## C12H6N2S4 in P21/c
r2SCAN+rVV10 results
E_above_hull: 269 meV per atom
crystal binding energy relative to isolated atoms: 5.22 eV per atom
volumetric mass density: 1.71 g/cm³

## LiPb$_2$RhO$_6$ in P2$_1$/c
r2SCAN results
E_above_hull: 28 meV per atom
crystal binding energy relative to isolated atoms: 4.17 eV per atom
volumetric mass density: 8.80 g/cm³
spin-orbit-corrected formation energy per atom: -1.151 eV per atom

## Y$_2$SiO$_4$Se in Pbcm
r2SCAN results
E_above_hull: 0.0 meV per atom
crystal binding energy relative to isolated atoms: 6.65 eV per atom
volumetric mass density: 5.14 g/cm³
measured: density = 5.187 g/cm³ (orthorhombic, calculated from X-ray cell)

## Gd$_6$PoO$_{12}$ in R-3
r2SCAN results
E_above_hull: 0.0 meV per atom
crystal binding energy relative to isolated atoms: 6.36 eV per atom
volumetric mass density: 8.08 g/cm³
spin-orbit-corrected formation energy per atom: -3.147 eV per atom

## V$_2$O$_5$ in Pbam
r2SCAN results
E_above_hull: 62 meV per atom
crystal binding energy relative to isolated atoms: 5.78 eV per atom
volumetric mass density: 3.16 g/cm³
measured: V2O5 (Pmmn): cohesive energy = 5.6292 eV per atom (0 K), density = 3.35 g/cm³ (298 K)

## LiTlPu2Te4 in Cm
r2SCAN+rVV10 results
E_above_hull: 31 meV per atom
crystal binding energy relative to isolated atoms: 3.83 eV per atom
volumetric mass density: 7.59 g/cm³
spin-orbit-corrected formation energy per atom: -1.108 eV per atom

## CsNi(SCN)$_3$ in P2$_1$/c
r2SCAN results
E_above_hull: 197 meV per atom
crystal binding energy relative to isolated atoms: 4.82 eV per atom
volumetric mass density: 2.60 g/cm³

## Na$_3$PuO$_4$(OH)$_2$ in Fdd2
r2SCAN+U results
E_above_hull: 2 meV per atom
volumetric mass density: 4.54 g/cm³

## Tl3Mg2NiF9 in P-3m1
r2SCAN+U results
E_above_hull: 2 meV per atom
volumetric mass density: 7.25 g/cm³
spin-orbit-corrected formation energy per atom: -2.739 eV per atom

## Li$_3$La$_2$CeS$_6$ in C2/m
r2SCAN results
E_above_hull: 56 meV per atom
crystal binding energy relative to isolated atoms: 4.93 eV per atom
volumetric mass density: 3.79 g/cm³

## TlVCl$_3$ in P6$_3$/mmc
r2SCAN+U+rVV10 results
E_above_hull: 0.0 meV per atom
volumetric mass density: 4.93 g/cm³
spin-orbit-corrected formation energy per atom: -1.417 eV per atom

## RbTlHfSe$_3$ in P2$_1$/m
r2SCAN+rVV10 results
E_above_hull: 0.0 meV per atom
crystal binding energy relative to isolated atoms: 4.29 eV per atom
volumetric mass density: 6.71 g/cm³
spin-orbit-corrected formation energy per atom: -1.277 eV per atom

## Tl$_3$Sc$_2$SbS$_6$ in C2/m
r2SCAN results
E_above_hull: 15 meV per atom
crystal binding energy relative to isolated atoms: 4.07 eV per atom
volumetric mass density: 5.82 g/cm³
spin-orbit-corrected formation energy per atom: -1.148 eV per atom

## LaGeBO5 in P31
r2SCAN results
E_above_hull: 0.0 meV per atom
crystal binding energy relative to isolated atoms: 6.30 eV per atom
volumetric mass density: 5.15 g/cm³

## Mg2MnSc2S6 in C2/m
r2SCAN results
E_above_hull: 30 meV per atom
crystal binding energy relative to isolated atoms: 4.74 eV per atom
volumetric mass density: 3.00 g/cm³

## RbPbMnCl$_5$ in C2/c
r2SCAN+U+rVV10 results
E_above_hull: 86 meV per atom
volumetric mass density: 3.41 g/cm³
spin-orbit-corrected formation energy per atom: -1.604 eV per atom

## Na2Pd(SeO3)2 in C2/m
r2SCAN results
E_above_hull: 4 meV per atom
crystal binding energy relative to isolated atoms: 3.75 eV per atom
volumetric mass density: 3.88 g/cm³

## C$_{26}$H$_{24}$N$_2$NiO$_2$S$_4$ in P-1
r2SCAN+rVV10 results
E_above_hull: 216 meV per atom
crystal binding energy relative to isolated atoms: 4.95 eV per atom
volumetric mass density: 1.62 g/cm³

## ZnCoF$_5$ in C2/c
r2SCAN+U results
E_above_hull: 33 meV per atom
volumetric mass density: 4.29 g/cm³

## double perovskite LiNd$_2$OsO$_6$
r2SCAN results
remark: 4f levels left out
E_above_hull: 0.0 meV per atom
volumetric mass density: 7.96 g/cm³
total magnetic moment without the 4f contribution: 0.00 μB per formula unit
spin-orbit-corrected formation energy per atom: -2.660 eV per atom

## SrZnPoO in P6$_3$mc
r2SCAN results
E_above_hull: 26 meV per atom
crystal binding energy relative to isolated atoms: 3.75 eV per atom
volumetric mass density: 6.36 g/cm³
spin-orbit-corrected formation energy per atom: -1.622 eV per atom

## CaCN$_2$ in P2$_1$/c
r2SCAN results
E_above_hull: 67 meV per atom
crystal binding energy relative to isolated atoms: 5.78 eV per atom
volumetric mass density: 2.36 g/cm³
measured: CaCN2 (hexagonal, R-3m): density = 2.29 g/cm³ (298 K)

## KCu2MnCl8 in P-1
r2SCAN+U+rVV10 results
E_above_hull: 58 meV per atom
volumetric mass density: 2.92 g/cm³

## MgZnSe$_2$ in Pmc2$_1$
r2SCAN+rVV10 results
E_above_hull: 27 meV per atom
crystal binding energy relative to isolated atoms: 3.35 eV per atom
volumetric mass density: 4.24 g/cm³

## CsLiLa$_2$S$_4$ in Cmcm
r2SCAN+rVV10 results
E_above_hull: 0.0 meV per atom
crystal binding energy relative to isolated atoms: 5.08 eV per atom
volumetric mass density: 4.07 g/cm³

## BaCu$_2$S$_2$ in I4/mmm
r2SCAN results
E_above_hull: 19 meV per atom
crystal binding energy relative to isolated atoms: 4.26 eV per atom
volumetric mass density: 5.71 g/cm³

## Cs$_2$YbMgAs$_2$ in P-4m2
r2SCAN+rVV10 results
E_above_hull: 0.0 meV per atom
crystal binding energy relative to isolated atoms: 2.92 eV per atom
volumetric mass density: 5.19 g/cm³
spin-orbit-corrected formation energy per atom: -0.954 eV per atom

## C$_{12}$H$_{18}$O$_2$S in C2
r2SCAN+rVV10 results
E_above_hull: 137 meV per atom
crystal binding energy relative to isolated atoms: 4.54 eV per atom
volumetric mass density: 1.28 g/cm³

## KGd$_2$NbO$_6$ in C2/m
r2SCAN results
E_above_hull: 0.0 meV per atom
crystal binding energy relative to isolated atoms: 6.50 eV per atom
volumetric mass density: 6.27 g/cm³

## Ca$_{11}$Si$_9$As$_{16}$ in P1
r2SCAN results
E_above_hull: 53 meV per atom
crystal binding energy relative to isolated atoms: 3.94 eV per atom
volumetric mass density: 3.70 g/cm³

## LaGdH$_2$I$_4$ in P-6m2
r2SCAN+rVV10 results
E_above_hull: 9 meV per atom
crystal binding energy relative to isolated atoms: 3.82 eV per atom
volumetric mass density: 5.88 g/cm³
spin-orbit-corrected formation energy per atom: -1.431 eV per atom

## Bi$_4$Po$_2$O$_9$Br$_2$ in P4mm
r2SCAN+rVV10 results
E_above_hull: 27 meV per atom
crystal binding energy relative to isolated atoms: 3.82 eV per atom
volumetric mass density: 8.93 g/cm³
spin-orbit-corrected formation energy per atom: -1.069 eV per atom